WTeO6 in P6/mmm was studied in PET-OMat-S (machine-learned potential), where its volume per atom equals 15.3 Å³/atom.